{"formula": "NiRhGaAl", "sg": "Pmmm", "xc": "r2SCAN", "CIELAB lightness L*": 74, "a* coordinate in CIELAB color space": 2, "CIELAB b*": 1, "chroma (C*ab)": 2}
{"formula": "Ca2Rh4GaAs3", "sg": "P-4m2", "xc": "r2SCAN", "CIELAB lightness L*": 78, "a* coordinate in CIELAB color space": 0.00, "CIELAB b*": 8, "chroma (C*ab)": 8}
{"formula": "V5TcSi2", "sg": "P-4m2", "xc": "r2SCAN", "CIELAB lightness L*": 82, "a* coordinate in CIELAB color space": -1, "CIELAB b*": 0.00, "chroma (C*ab)": 1}
{"formula": "YAuGa", "sg": "Pnma", "xc": "r2SCAN", "CIELAB lightness L*": 75, "a* coordinate in CIELAB color space": 1, "CIELAB b*": 7, "chroma (C*ab)": 7}
{"formula": "Zr5In2Si2", "sg": "Cmce", "xc": "r2SCAN", "CIELAB lightness L*": 76, "a* coordinate in CIELAB color space": 1, "CIELAB b*": 1, "chroma (C*ab)": 2}
{"formula": "Hf2TiAlC", "sg": "P4/mmm", "xc": "r2SCAN", "CIELAB lightness L*": 74, "a* coordinate in CIELAB color space": -1, "CIELAB b*": -6, "chroma (C*ab)": 6}
{"formula": "La2CuAl6Si4", "sg": "R-3m", "xc": "r2SCAN", "CIELAB lightness L*": 75, "a* coordinate in CIELAB color space": 0.00, "CIELAB b*": -1, "chroma (C*ab)": 1}
{"formula": "CaLaSeS", "sg": "R3m", "xc": "r²SCAN+rVV10", "CIELAB lightness L*": 43, "a* coordinate in CIELAB color space": -1, "CIELAB b*": 7, "chroma (C*ab)": 7}